First-principles data

Ti4AgIn3 (I4/mmm) | DFT (r2SCAN) | Ti-3d N(EF) per eV per Ti atom 0.55 | Ag-4d N(EF) per eV per Ag atom 0.067 | In-5s N(EF) per eV per In atom 0.006 | In-5p N(EF) per eV per In atom 0.11
cubic intermetallic ScHfNi2 (Fm-3m) | DFT (r2SCAN) | Sc-3d N(EF) per eV per Sc atom 0.53 | Hf-5d N(EF) per eV per Hf atom 0.81 | Ni-3d N(EF) per eV per Ni atom 0.53
orthorhombic intermetallic Sr4PdIn3 (Pmm2) | DFT (r2SCAN) | Sr-4d N(EF) per eV per Sr atom 0.39 | Pd-4d N(EF) per eV per Pd atom 0.15 | In-5s N(EF) per eV per In atom 0.026 | In-5p N(EF) per eV per In atom 0.69
cubic intermetallic Zr6Pt7Al16 (Fm-3m) | DFT (r2SCAN) | Zr-4d N(EF) per eV per Zr atom 0.71 | Pt-5d N(EF) per eV per Pt atom 0.12 | Al-3p N(EF) per eV per Al atom 0.20
Mg2AgZn2 (C2/c) | DFT (r2SCAN) | Ag-4d N(EF) per eV per Ag atom 0.025 | Zn-3d N(EF) per eV per Zn atom 0.004
orthorhombic intermetallic LaRuSn (Pnma) | DFT (r2SCAN) | La-5d N(EF) per eV per La atom 0.51 | La-4f N(EF) per eV per La atom 0.067 | Ru-4d N(EF) per eV per Ru atom 0.73 | Sn-5s N(EF) per eV per Sn atom 0.025 | Sn-5p N(EF) per eV per Sn atom 0.38
hexagonal intermetallic BaPd2Ag3 (P6/mmm) | DFT (r2SCAN) | Ba-5d N(EF) per eV per Ba atom 0.32 | Pd-4d N(EF) per eV per Pd atom 0.14 | Ag-4d N(EF) per eV per Ag atom 0.036
tetragonal intermetallic Hf5Co4Ru (P4/mmm) | DFT (r2SCAN) | Hf-5d N(EF) per eV per Hf atom 0.43 | Co-3d N(EF) per eV per Co atom 0.15 | Ru-4d N(EF) per eV per Ru atom 0.18
Ba2PdZn5 (Cmcm) | DFT (r2SCAN) | Ba-5d N(EF) per eV per Ba atom 0.68 | Pd-4d N(EF) per eV per Pd atom 0.12 | Zn-3d N(EF) per eV per Zn atom 0.004
MoAlB MAB phase (Cmcm) | DFT (r2SCAN) | Mo-4d N(EF) per eV per Mo atom 0.52 | Al-3p N(EF) per eV per Al atom 0.065 | B-2p N(EF) per eV per B atom 0.041
tetragonal intermetallic SrCa8Mg4 (I4/mmm) | DFT (r2SCAN) | Sr-4d N(EF) per eV per Sr atom 0.82 | Ca-3d N(EF) per eV per Ca atom 0.73
La2Ir4BiSb3 (P-4m2) | DFT (r2SCAN) | La-5d N(EF) per eV per La atom 0.67 | La-4f N(EF) per eV per La atom 0.12 | Ir-5d N(EF) per eV per Ir atom 0.53 | Bi-6s N(EF) per eV per Bi atom 0.064 | Bi-6p N(EF) per eV per Bi atom 0.20 | Sb-5s N(EF) per eV per Sb atom 0.037
tetragonal intermetallic VRh4Pt4 (I4/mmm) | DFT (r2SCAN) | V-3d N(EF) per eV per V atom 0.37 | Rh-4d N(EF) per eV per Rh atom 0.94 | Pt-5d N(EF) per eV per Pt atom 0.52
tetragonal Mg2Pd5GeSi2 (P4/mbm) | DFT (r2SCAN) | Pd-4d N(EF) per eV per Pd atom 0.23 | Ge-4s N(EF) per eV per Ge atom 0.11 | Ge-4p N(EF) per eV per Ge atom 0.46 | Si-3p N(EF) per eV per Si atom 0.50
Ag2FeSn3Se8 (R-3m) | DFT (r2SCAN) | Ag-4d N(EF) per eV per Ag atom 0.006 | Fe-3d N(EF) per eV per Fe atom 0.81 | Sn-5s N(EF) per eV per Sn atom 0.025 | Sn-5p N(EF) per eV per Sn atom 0.009 | Se-4p N(EF) per eV per Se atom 0.023
tetragonal barium lanthanum copper sulfide BaLa2CuS5 (I4/mcm) | DFT (r2SCAN) | Ba-5d N(EF) per eV per Ba atom 0.058 | La-5d N(EF) per eV per La atom 0.10 | La-4f N(EF) per eV per La atom 0.058 | Cu-3d N(EF) per eV per Cu atom 1.47 | S-3p N(EF) per eV per S atom 0.62
tetragonal intermetallic Hf2ZrMo (P4/mmm) | DFT (r2SCAN) | Hf-5d N(EF) per eV per Hf atom 0.93 | Zr-4d N(EF) per eV per Zr atom 1.77 | Mo-4d N(EF) per eV per Mo atom 1.57
orthorhombic intermetallic Sc2GaAl3 (Pmm2) | DFT (r2SCAN) | Sc-3d N(EF) per eV per Sc atom 0.63 | Ga-4s N(EF) per eV per Ga atom 0.024 | Ga-4p N(EF) per eV per Ga atom 0.17 | Al-3p N(EF) per eV per Al atom 0.17
orthorhombic Rh2GeSb (Pmc2_1) | DFT (r2SCAN) | Rh-4d N(EF) per eV per Rh atom 0.15 | Ge-4s N(EF) per eV per Ge atom 0.023 | Ge-4p N(EF) per eV per Ge atom 0.11 | Sb-5s N(EF) per eV per Sb atom 0.019 | Sb-5p N(EF) per eV per Sb atom 0.10
cubic manganese ruthenium silicide Mn2RuSi (F-43m) | DFT (r2SCAN) | Mn-3d N(EF) per eV per Mn atom 0.65 | Ru-4d N(EF) per eV per Ru atom 0.54 | Si-3p N(EF) per eV per Si atom 0.24
orthorhombic nickel aluminum silicide Ni8AlSi2 (Immm) | DFT (r2SCAN) | Ni-3d N(EF) per eV per Ni atom 0.49 | Al-3p N(EF) per eV per Al atom 0.19 | Si-3p N(EF) per eV per Si atom 0.21
orthorhombic rhodium palladium antimonide Rh3PdSb2 (Pmc2_1) | DFT (r2SCAN) | Rh-4d N(EF) per eV per Rh atom 0.40 | Pd-4d N(EF) per eV per Pd atom 0.13 | Sb-5s N(EF) per eV per Sb atom 0.024 | Sb-5p N(EF) per eV per Sb atom 0.14
hexagonal intermetallic YAg2Al3 (P6/mmm) | DFT (r2SCAN) | Y-4d N(EF) per eV per Y atom 0.57 | Ag-4d N(EF) per eV per Ag atom 0.040 | Al-3p N(EF) per eV per Al atom 0.18
Ni2AsS2 (P63/mmc) | r2SCAN+rVV10 | Ni-3d N(EF) per eV per Ni atom 0.37 | As-4s N(EF) per eV per As atom 0.012 | As-4p N(EF) per eV per As atom 0.11 | S-3p N(EF) per eV per S atom 0.39
orthorhombic intermetallic VPt (Pmma) | DFT (r2SCAN) | V-3d N(EF) per eV per V atom 0.96 | Pt-5d N(EF) per eV per Pt atom 0.20
hexagonal intermetallic Y3NiPt2Pb3 (P-62m) | DFT (r2SCAN) | Y-4d N(EF) per eV per Y atom 0.42 | Ni-3d N(EF) per eV per Ni atom 0.48 | Pt-5d N(EF) per eV per Pt atom 0.14 | Pb-6s N(EF) per eV per Pb atom 0.054 | Pb-6p N(EF) per eV per Pb atom 0.34
TiCuAg (P4/nmm) | DFT (r2SCAN) | Ti-3d N(EF) per eV per Ti atom 0.38 | Cu-3d N(EF) per eV per Cu atom 0.038 | Ag-4d N(EF) per eV per Ag atom 0.033
orthorhombic intermetallic Ac2AgAu3 (Pmm2) | DFT (r2SCAN) | Ac-6d N(EF) per eV per Ac atom 0.92 | Ac-5f N(EF) per eV per Ac atom 0.16 | Ag-4d N(EF) per eV per Ag atom 0.034 | Au-5d N(EF) per eV per Au atom 0.053
Sc4RuGa3 (Pmm2) | DFT (r2SCAN) | Sc-3d N(EF) per eV per Sc atom 0.80 | Ru-4d N(EF) per eV per Ru atom 0.48 | Ga-4s N(EF) per eV per Ga atom 0.022 | Ga-4p N(EF) per eV per Ga atom 0.34
orthorhombic intermetallic Sr3In3Al2 (Cmcm) | DFT (r2SCAN) | Sr-4d N(EF) per eV per Sr atom 0.26 | In-5s N(EF) per eV per In atom 0.029 | In-5p N(EF) per eV per In atom 0.30 | Al-3p N(EF) per eV per Al atom 0.18
orthorhombic intermetallic Mg2In (Pnma) | DFT (r2SCAN) | In-5s N(EF) per eV per In atom 0.090 | In-5p N(EF) per eV per In atom 0.47
YInGe2 (P4/mmm) | DFT (r2SCAN) | Y-4d N(EF) per eV per Y atom 0.40 | In-5s N(EF) per eV per In atom 0.081 | In-5p N(EF) per eV per In atom 0.22 | Ge-4s N(EF) per eV per Ge atom 0.083 | Ge-4p N(EF) per eV per Ge atom 0.42